Computed values

| Crystal | Method | Remark | Threshold voltage shift ΔV_th [V] | Increase in total thickness (Δd) [Å] | Excess energy per cation over the crystalline oxide [eV] |
|---|---|---|---|---|---|
| a-SiO2/largely crystalline HfO2 with a mixed AlO_x–GeO_x layer (75% Al, 25% Ge) | DFT-r2SCAN | a learned potential made the glass | 0.224 | 2.140 | 0.363 |
| amorphous SiO2/largely crystalline HfO2 with an oxide layer of 75% Sr and 25% Zr | DFT-r2SCAN | a learned potential made the glass | -1.057 | 2.513 | -0.804 |
| a-SiO2/largely crystalline HfO2 with a mixed LuO_x–TiO_x layer (75% Lu, 25% Ti) | DFT-r2SCAN | a learned potential made the glass | -0.221 | 2.440 | 0.164 |
| a-SiO2/largely crystalline HfO2 with a mixed YO_x–ZrO_x layer (50% Y, 50% Zr) | DFT-r2SCAN | a learned potential made the glass | -0.286 | 2.604 | 0.151 |
| amorphous SiO2/HfO2 with an oxide layer of 75% La and 25% Cs | DFT-r2SCAN | a learned potential made the glass | -0.887 | 3.19 | -0.824 |